Computed values

According to PET-MAD-S 1.6+D3(BJ) (machine-learned potential), tetragonal gold(I) bromide (space group P4_2/ncm, no. 138) has a volume of the conventional unit cell of 218.8 Å³ and a number of formula units Z of 4. At the DFT-LDA level, rhombohedral HgSnSeTe (space group R3m, no. 160) shows a volume of the conventional unit cell (hexagonal axes) of 359.7 Å³ and a number of atoms in the cell of 12. According to PET-OMat-S (machine-learned potential), tetragonal In4Ba (space group I4/mmm, no. 139) has a volume of the conventional unit cell (10 atoms) of 313.5 Å³. At the GGA-PBEsol level, rock-salt cadmium oxide shows a volume of the conventional unit cell (8 atoms) of 104.3 Å³. At the r²SCAN level, tetragonal SnAl4SiTe2 (space group I-4, no. 82) shows a volume of the conventional unit cell (16 atoms) of 452.5 Å³. At the PET-OMat-S (machine-learned potential) level, B2 RhTi (space group Pm-3m, no. 221) shows a volume of the conventional unit cell of 29.99 Å³ and a number of atoms in the cell of 2. According to r²SCAN, monoclinic PdPt3Si4 (space group Pm, no. 6) has a volume of the conventional unit cell (Z = 1) of 120.0 Å³ and a volume per atom of 15.00 Å³. According to PET-OMat-S (machine-learned potential), monoclinic Al2NbTa2W3 (space group Pm, no. 6) has a volume of the conventional unit cell of 132.7 Å³ and a number of atoms in the cell of 8. According to r²SCAN, Cd2NbSbO7 (space group P4122) has a volume of the conventional unit cell of 555.7 Å³ and a number of atoms in the cell of 44. According to GGA-PBEsol, Hf8V (space group I4/mmm) has a volume of the conventional unit cell of 367.5 Å³ and a number of formula units Z of 2. At the HISS level, tetragonal MnCrTa2 (space group P4/mmm, no. 123) shows a volume of the conventional unit cell (Z = 1) of 57.29 Å³. At the HSE06+D3 level, monoclinic Zr2HfSeS5 (space group Cm, no. 8) shows a volume of the conventional unit cell of 423.8 Å³, a number of formula units Z of 2 and a volume per atom of 23.54 Å³.